Computed values

PdH in No. 225 | AM05 | cell volume (8 atoms) 67.20 Å³
NbZrSi in No. 62 | PET-OMAD-S (machine-learned potential) | unit cell volume 211.5 Å³ | number of atoms in the cell 12
LuLaS3 in No. 62 | r2SCAN+rVV10 | unit cell volume (Z = 4) 458.4 Å³
Zn4Pt3Ni in No. 139 | r2SCAN | unit cell volume (16 atoms) 217.9 Å³
Nb8CuNi3Ag12 in R-3m | BEEF-vdW (remark: doubtful) | unit cell volume (hexagonal axes) 1248 Å³ | number of formula units Z 3
Hf3CO2 in No. 71 | r2SCAN | volume of the unit cell 145.3 Å³ | number of atoms in the cell 12
Ga10Mn2HfSr in No. 47 | PBE | cell volume 252.0 Å³ | number of formula units Z 1
Zn5SeTe4 in I-4 | rSCAN | volume of the unit cell 541.4 Å³ | number of atoms in the cell 20 | volume per atom 27.07 Å³
Ni3CoY2P4 in No. 115 | r2SCAN | unit cell volume (10 atoms) 141.5 Å³
V3CaO6 in No. 5 | r2SCAN+U | cell volume V (Z = 8) 860.8 Å³
SiPBr in No. 5 | LDA (remark: doubtful: it relaxed to a cell whose proportions differ from the given one's by over 8%) | unit cell volume 290.0 Å³ | number of atoms in the cell 12 | volume per atom 24.17 Å³
FeS in No. 186 | PBE (remark: doubtful) | cell volume 60.30 Å³ | number of formula units Z 2
LaBN2 in No. 2 | r2SCAN+rVV10 | volume of the conventional unit cell 302.6 Å³ | number of formula units Z 6 | volume per atom 12.61 Å³
WTa3SSe7 in P3m1 | rev-vdW-DF2 | unit cell volume 257.3 Å³ | number of formula units Z 1
YCe2 in No. 191 | r2SCAN | volume of the unit cell (Z = 1) 94.77 Å³
GaNiPdTi in No. 216 | PBEsol | volume of the unit cell (Z = 4) 217.0 Å³